Simulation summary

Within r2SCAN+U, MgMnV(PO4)2F2 (P-1) (at 600 K) is found to have a median phonon MFP for thermal transport of 3.9 nm, a median heat-carrier speed of 3.4 km s⁻¹ and a median lifetime of heat-carrying phonons of 1.3 ps. YGaIrO6 (P-31c) (at 300 K) was studied in r²SCAN, where its median phonon MFP for thermal transport equals 41 nm, its median heat-carrier speed equals 2.8 km s⁻¹ and its median lifetime of heat-carrying phonons equals 13 ps. Within r²SCAN, Nb2O5 (P212121) (at 300 K) is found to have a median phonon MFP for thermal transport of 21 nm, a median heat-carrier speed of 2.5 km s⁻¹ and a median lifetime of heat-carrying phonons of 8.3 ps. Within r²SCAN, hexagonal Y3WO9B (P63) (at 600 K) is found to have a median phonon MFP for thermal transport of 7.5 nm, a median heat-carrier speed of 3.0 km s⁻¹ and a median lifetime of heat-carrying phonons of 2.1 ps. Within r²SCAN, La2AgS4 (P21/c) (at 300 K) is found to have a median phonon MFP for thermal transport of 4.0 nm, a median heat-carrier speed of 1.3 km s⁻¹ and a median lifetime of heat-carrying phonons of 3.5 ps. Ba2ZnP2 (Ibam) (at 300 K) was studied in r2SCAN+rVV10, where its median phonon MFP for thermal transport equals 37 nm, its median heat-carrier speed equals 2.0 km s⁻¹ and its median lifetime of heat-carrying phonons equals 15 ps. Within r²SCAN, tetragonal lithium nitridotungstate (Li6WN4) (P42/nmc) (at 600 K) is found to have a median phonon MFP for thermal transport of 19 nm, a median heat-carrier speed of 3.8 km s⁻¹ and a median lifetime of heat-carrying phonons of 5.2 ps. Within r2SCAN+U, monoclinic CrSc2MnO6 (P21/c) (at 300 K) is found to have a median phonon MFP for thermal transport of 43 nm, a median heat-carrier speed of 4.3 km s⁻¹ and a median lifetime of heat-carrying phonons of 7.2 ps. Within r²SCAN, half-Heusler IrTiAs (at 300 K) is found to have a median phonon MFP for thermal transport of 87 nm, a median heat-carrier speed of 2.5 km s⁻¹ and a median lifetime of heat-carrying phonons of 29 ps. Within r²SCAN, Cu2GeS3 (Imm2) (at 300 K) is found to have a median phonon MFP for thermal transport of 130 nm, a median heat-carrier speed of 2.7 km s⁻¹ and a median lifetime of heat-carrying phonons of 43 ps. Ti7TaN8 (Fm-3m) (at 300 K) was studied in r²SCAN, where its median phonon MFP for thermal transport equals 51 nm, its median heat-carrier speed equals 4.0 km s⁻¹ and its median lifetime of heat-carrying phonons equals 16 ps. orthorhombic Mo2CaO4 (Pmmn) (at 300 K) was studied in r2SCAN+U, where its median phonon MFP for thermal transport equals 49 nm, its median heat-carrier speed equals 3.2 km s⁻¹ and its median lifetime of heat-carrying phonons equals 14 ps. Within r2SCAN+rVV10, trigonal MoW3Se4S4 (P3m1) (at 600 K) is found to have a median phonon MFP for thermal transport of 120 nm, a median heat-carrier speed of 2.8 km s⁻¹ and a median lifetime of heat-carrying phonons of 28 ps. Within r²SCAN, monoclinic potassium ditellurite (K2Te2O5) (P21/c) (at 300 K) is found to have a median phonon MFP for thermal transport of 13 nm, a median heat-carrier speed of 1.8 km s⁻¹ and a median lifetime of heat-carrying phonons of 6.4 ps. Within r²SCAN, rhombohedral CrScS3 (R-3) (at 300 K) is found to have a median phonon MFP for thermal transport of 51 nm, a median heat-carrier speed of 3.3 km s⁻¹ and a median lifetime of heat-carrying phonons of 12 ps. rhombohedral Rh3FeZn2O8 (R-3m) (at 600 K) was studied in r2SCAN+U, where its median phonon MFP for thermal transport equals 64 nm, its median heat-carrier speed equals 3.1 km s⁻¹ and its median lifetime of heat-carrying phonons equals 18 ps. Within r²SCAN, tetragonal Pt2SeS (P-4m2) (at 600 K) is found to have a median phonon MFP for thermal transport of 100 nm, a median heat-carrier speed of 2.4 km s⁻¹ and a median lifetime of heat-carrying phonons of 37 ps. Be2GeSiP4 (I-4) (at 300 K) was studied in r²SCAN, where its median phonon MFP for thermal transport equals 620 nm, its median heat-carrier speed equals 4.1 km s⁻¹ and its median lifetime of heat-carrying phonons equals 120 ps. benitoite-type barium zirconium silicate (at 600 K) was studied in r²SCAN, where its median phonon MFP for thermal transport equals 8.0 nm, its median heat-carrier speed equals 2.9 km s⁻¹ and its median lifetime of heat-carrying phonons equals 3.3 ps. Within r²SCAN, Y3IrO6 (R-3) (at 600 K) is found to have a median phonon MFP for thermal transport of 29 nm, a median heat-carrier speed of 2.9 km s⁻¹ and a median lifetime of heat-carrying phonons of 9.2 ps. monoclinic FeBi3O7 (P21) (at 600 K) was studied in r2SCAN+U, where its median phonon MFP for thermal transport equals 13 nm, its median heat-carrier speed equals 2.0 km s⁻¹ and its median lifetime of heat-carrying phonons equals 5.9 ps. Within r²SCAN, rhombohedral BaTi4P6O24 (R-3) (at 600 K) is found to have a median phonon MFP for thermal transport of 0.99 nm, a median heat-carrier speed of 2.0 km s⁻¹ and a median lifetime of heat-carrying phonons of 0.52 ps. Within r²SCAN, orthorhombic SbOF3 (P212121) (at 300 K) is found to have a median phonon MFP for thermal transport of 14 nm, a median heat-carrier speed of 2.1 km s⁻¹ and a median lifetime of heat-carrying phonons of 6.7 ps. trigonal BiMg2SrSb (P3m1) (at 300 K) was studied in r2SCAN+rVV10, where its median phonon MFP for thermal transport equals 42 nm, its median heat-carrier speed equals 1.7 km s⁻¹ and its median lifetime of heat-carrying phonons equals 26 ps.